At the r2SCAN+rVV10 level, BiTiS₂ (P3m1) shows a ħω_p (intraband, unscreened) of 4.79 eV, a smallest eigenvalue of the unscreened plasma frequency tensor of 3.92 eV, a lowest plasmon energy of 7.89 eV, a LSPR quality factor −ε′/ε″ (λ = 633 nm) of 0.17, a solar absorptance of an opaque sample of 44 % and a VLT (10 nm film) of 39 %.
At the HSE06+D3 level, C₉H₇P₃ (P-1) (-1% biaxial strain parallel to (001)) shows an a-axis length of 4.198 Å, a unit-cell parameter b of 9.304 Å, a unit-cell edge length c of 13.86 Å, a density of 1.307 g cm⁻³, an average distance from each atom to its closest neighbor of 1.234 Å and a shortest bond length from P to its first coordination sphere of 1.542 Å.
According to HSE, Sc₂FePdC (P4/mmm) has a calculated band gap of 0.00 eV.
At the BLYP level, Zr₄PtGa (I422) (remark: doubtful: it includes the strain energy of another functional's geometry) shows an E_f of -0.56 eV per atom.
At the r²SCAN level, Mg₃ZrRh₄ (P4/mmm) shows a small-sphere absorption in water over the 400–700 nm range of 18 μm²/μm³ and a small-sphere absorption in water over the 700–1350 nm range of 5.8 μm²/μm³.
According to r2SCAN+U, MnGaO₃ (Cmcm) has a separation of the two highest valence bands in the VBM spin channel of 0.00 eV.
According to r2SCAN+rVV10, HfS₂(0001) (P-3m1) on a Cs₂O(0001) (R-3m) substrate has an ideal work of separation (W_sep) of 0.55 J m⁻², a minimum interfacial distance of 3.37 Å and an interfacial dipole energy of 3.50 eV.
At the r²SCAN level, InSbO₄ (P2₁/c) shows an energy above the convex hull of 12 meV atom⁻¹, a crystal binding energy relative to isolated atoms of 4.43 eV per atom, a density of 6.94 g cm⁻³ and a ΔHf (incl. SOC) of -1.703 eV per atom. In the lab, InSbO4 (tetragonal, P42/mnm) shows a density of 6.89 g/cm³ (calculated from lattice parameters).
According to r2SCAN+U, Mg₃FeSi₂O₈ (Pmc2₁) has an E_f of -2.92 eV per atom.
According to r2SCAN with HSE06 band edges, Zr_La in LaV₃O₉ (P2₁/m) has a trap level Et − Ev (+/0) of 2.67 eV and a trap depth Ec − Et (+/0) of 1.53 eV.
According to r2SCAN+U, Fr3CeF6 (C2/m) has an effective mass of conduction electrons along a direction inclined 6° to the reciprocal lattice vector a* of 0.41 m_0, a conduction-band effective mass along b of 0.43 m_0 and an electron mass 6° off the c-axis of 0.50 m_0.
At the r²SCAN level, Ag₂BeSnS₄ (I-4) shows a powder d_eff of 36.5 pm/V, a d_max for E(2ω) ∥ E(ω) of 49.9 pm/V and a Miller coefficient of 0.201 pm/V.
At the HSE level, Sb_Ge in Sr₃Ge₂B₆O₁₆ (P-1) (remark: further charges may be stable) shows a trap level Et − Ev (+/-) of 3.42 eV and a trap depth Ec − Et (+/-) of 3.19 eV.
At the r2SCAN+rVV10 level, TiSb₂(110) (I4/mcm) on a SnWO₄(010) (Pnna) substrate shows a minimum interfacial distance of 2.89 Å and an interfacial dipole energy of 0.17 eV.
According to DD-r2SCANH, neutral v_O (site 4 of 4) in monazite-type LaAsO₄ (supercell size: 24 atoms) has a calculated maximum bandgap in the neighbourhood of the Fermi energy of 6.514 eV and a calculated highest occupied to lowest unoccupied eigenvalue gap of 6.514 eV.
According to r²SCAN, PdAg₁₂Au₃ (P4/mmm) has a resistivity × MFP, worst axis of 12.4 ×10⁻¹⁶ Ω m².
At the r2SCAN+rVV10 level, C₁₂H₈BrFO (Cc) shows an electron m* at 12° relative to the a axis of 2.2 m_0, an electron effective mass at 12° from the normal to the ab plane of 5.2 m_0 and a conduction-band effective mass along b of 23 m_0.
At the r²SCAN level, Mg₃Ag₄Zn₄ (I4/mmm) shows a resistivity × MFP, worst axis of 13.1 ×10⁻¹⁶ Ω m².
According to rev-vdW-DF2, BaPtInSn2 (Imm2) has a minimum optical phonon frequency ω_min at the Γ point (imaginary modes negative) of 40.07 cm-1.
At the r²SCAN level, Sr3WO6 (C2/m) shows a wavenumber ν̃ of the most intense IR line of 544 cm-1, an intensity of the strongest IR band of 1604 km/mol, a total IR intensity of 10098 km/mol and a highest polar LO phonon frequency of 723 cm-1.
At the r²SCAN level, Ba₂Ti₃Nb₄O₁₈ (P2₁/c) shows an energy offset between the first and second valence bands of 0.00 eV.
At the r2SCAN+rVV10 level, KPb₂NpBr₈ (P2/m) shows an energy above the convex hull of 73 meV atom⁻¹, a crystal binding energy relative to isolated atoms of 3.44 eV per atom, a density of 5.02 g cm⁻³ and a ΔHf (incl. SOC) of -1.382 eV per atom.
According to r²SCAN, VRu₃ (P6₃/mmc) has an imaginary part of the interband dielectric function at 3 eV of 34 and an imaginary part of the interband dielectric function at 5 eV of 10.
At the DD-PBE0 level, K₂HgTe (Fm-3m) shows a calculated band gap of 2.49 eV.
According to r²SCAN, CuNiS₂ (Pmn2₁) has an average atomic basin volume of copper from Bader analysis of 12.4 Å³, an average atomic basin volume of nickel from Bader analysis of 10.3 Å³ and an average atomic basin volume of sulfur from Bader analysis of 19.0 Å³.
According to HSE, Li2AgNiF6 (P1) has a highest Ni on-site moment magnitude within atom-centered spheres of 1.74 Bohr magnetons and a highest Ag on-site moment magnitude within atom-centered spheres of 0.62 Bohr magnetons.
According to r2SCAN+rVV10 with HSE06 band edges, Sr₂SnS₄(010) (Ama2) covered by Ta₂Si(101) (I4/mcm) (remark: this method failed a lab check: a barrier's change between two metals on one substrate) has an n-type barrier height of 1.09 eV and a p-type barrier height of 2.50 eV.
According to r²SCAN, Sr2InGaS5 (Cmc21) has a maximum e33 over all directions of 0.29 C/m2, a hydrostatic piezoelectric strain coefficient (magnitude) of 7.7 pC/N, a maximum piezoelectric coupling k² for the thickness mode of 0.7 %, a thin-film piezo coefficient e31f (max.) of 0.54 C/m2 and a maximum harvesting FOM (e31,f)²/(ε_0ε_r) of 2.3 GPa.
According to r2SCAN+rVV10, amorphous In₂O₃-SnO₂-Al₂O₃ (32.6 mol% In₂O₃ and 18.9 mol% Al₂O₃, balance SnO₂) (remark: a learned potential made the glass) has a Cahill–Pohl κ_min at 300 K of 1.0 W m-1 K-1, a κ_min (Cahill-Pohl, high-T limit) of 1.1 W m-1 K-1, a longitudinal elastic wave speed of 5.38 km/s and a transverse elastic wave velocity of 2.79 km/s.
At the r2SCAN+rVV10 level, amorphous Si₀.₅₄B₀.₃₄C₀.₁₂ (mass density 2.315 g cm⁻³) (remark: a learned potential made the glass) shows a constant-volume specific heat (harmonic approximation, 100 K) of 0.275 kJ/(kg K), a constant-volume specific heat (harmonic approximation, 150 K) of 0.470 kJ/(kg K), a constant-volume specific heat (harmonic approximation, 200 K) of 0.630 kJ/(kg K), a constant-volume specific heat (harmonic approximation, 250 K) of 0.754 kJ/(kg K), a constant-volume specific heat (harmonic approximation, 300 K) of 0.848 kJ/(kg K) and a constant-volume specific heat (harmonic approximation, 400 K) of 0.975 kJ/(kg K).
According to r²SCAN, Nb2Fe3Ga (P63/mmc) (remark: metallic, and in good metals electrons carry most of the heat) has a Pugh's ratio B/G of 1.89, a P-wave velocity VP of 5.76 km/s, a shear sound velocity of 3.21 km/s, an average speed of sound of 3.57 km/s, a Debye temperature of 442 K and a minimum lattice contribution to the thermal conductivity of 1.2 W m-1 K-1.
According to r2SCAN+rVV10, Sr₄SbSe₂ (Cmcm) has a mean Bader charge on strontium atoms of 1.38 e, a mean Bader charge on antimony atoms of -2.07 e and a mean Bader charge on selenium atoms of -1.56 e.